DFT results

HSE06 run on NaCa4AgSn2 in R-3m finished: calculated E_gap = 0.0 eV
r2SCAN + spin-orbit coupling run on LiBeP in P4/nmm, conduction-band electrons finished: Seebeck coefficient at 900 K and a carrier concentration of 1e+18 cm⁻³ = -560 uV/K, Seebeck coefficient at 900 K and a carrier concentration of 1e+19 cm⁻³ = -365 uV/K, Seebeck coefficient at 900 K and a carrier concentration of 1e+20 cm⁻³ = -201 uV/K, Seebeck coefficient at 900 K and a carrier concentration of 1e+21 cm⁻³ = -139 uV/K
HSE06 run on Mn2(PO4)Cl in Pna21 finished: high-frequency dielectric constant ε_∞ = 3.00, optical index n = 1.73, refractive index anisotropy (Δn) = 0.027, reflectivity below the band gap = 0.072, electronic polarizability = 10.8 Å³ per formula unit
r2SCAN shifted to the HSE06 gap run on α-dysprosium(III) sulfide finished: long-wavelength refractive index = 2.66, high-frequency dielectric constant ε_∞ = 7.08, refractive index at 589 nm = 2.95, zero-frequency electronic birefringence Δn(0) = 0.060, optical anisotropy Δn (589 nm) = 0.117, absorption threshold for vertical transitions at α = 1 μm⁻¹ = 2.05 eV; vs expt.: Dy2S3 (γ, Th3P4-defect structure, I-43d): electronic permittivity = 7.8
AM05 run on Na2Be4(B2O5)(BO3)2 in P1 finished: calculated E_g (direct) = 5.10 eV
r2SCAN+rVV10 run on BaTaSe3 in P63/mmc, (10-10) slab, outermost layer Se, subsurface Ba finished: azimuthally averaged tensile surface stress = -0.1 N/m
r2SCAN run on YMgInGe2 in P3m1 finished: occupation n_4s per Ge atom = 1.4, E_F-referenced center of mass of the occupied Ge 4s partial DOS = -9.00 eV, occupation n_4p per Ge atom = 3.5, E_F-referenced center of mass of the occupied Ge 4p partial DOS = -2.80 eV
r2SCAN run on Pt2Pd3Ni3 in Pmmm finished: electronic DOS in a window of about ±0.2 eV centered on the Fermi energy = 0.962 states/eV per atom, spin polarization near the Fermi level = -58.91 %, largest local spin magnetic moment μ_spin = 1.036 μ_B
r2SCAN+U run on Ba2YCr3O7 in Pmmm, T/K = 300 finished: cubic-to-harmonic force ratio in percent at classical thermal displacements = 15, four-phonon scattering as a percentage of all scattering of heat-carrying phonons = 5, tunnelling contribution as a percentage of thermal conductivity = 7
r2SCAN+rVV10 run on CaIn2Bi5 in I4/mmm finished: occupation n_5s per In atom = 1.5, E_F-referenced center of mass of the occupied In 5s partial DOS = -4.47 eV, occupation n_5p per In atom = 1.7, occupation n_6s per Bi atom = 1.9, E_F-referenced center of mass of the occupied Bi 6s partial DOS = -10.83 eV, occupation n_6p per Bi atom = 3.3
HSE06 run on CuGaSi2O6 in R3, at 10 gigapascals finished: volumetric strain = -4.059 %
r2SCAN + spin-orbit coupling run on Ti2CS in P63/mmc, conduction-band electrons (remark: The undoped crystal's own electrons and holes change the coefficient by 10 μV/K or more up to 10²¹ per cm³ at 300 K, up to 10²¹ at 600 K and up to 10²¹ at 900 K, and the second set's often at heavier doping and lower temperature too. Those values hang on the overlap, and on giving electrons and holes the same relaxation time. r2SCAN can close a real gap) finished: maximum S²σ/τ at 600 K = 24 ×10¹⁰ W/(m K² s), maximum S²σ/τ at 900 K = 27 ×10¹⁰ W/(m K² s)